Within optB88-vdW, WPt₂Cu in #47 is found to have a near-Fermi-level density of states (DOS, window half-width ≈ 0.2 eV) of 0.696 states/eV per atom and an average electron speed at the Fermi level of 4.648 10⁵ m/s.
Fe₂ZnAl in #119 was studied in r2SCAN+rVV10, where its near-Fermi-level density of states (DOS, window half-width ≈ 0.2 eV) equals 0.530 states/eV per atom, its average electron speed at the Fermi level equals 4.487 10⁵ m/s, its spin polarisation of the electronic states near the Fermi level equals -49.10 % and its largest single-site spin moment (m_max) equals 2.666 μ_B.
MoPd₄ in #87 (+3% biaxial strain parallel to (001), zero out-of-plane strain) was studied in DFT (LDA), where its near-Fermi-level density of states (DOS, window half-width ≈ 0.2 eV) equals 0.832 states/eV per atom, its energy difference ΔE with respect to the unstrained lattice equals 38.76 meV atom⁻¹ and its average of the two in-plane principal stresses (tension taken as positive) equals 13.50 GPa.
Hf₂ZrVN₄ in #99 was studied in hybrid DFT (HSE06) (remark: not the ground state), where its near-Fermi-level density of states (DOS, window half-width ≈ 0.2 eV) equals 0.189 states/eV per atom and its spin polarisation of the electronic states near the Fermi level equals -0.72 %.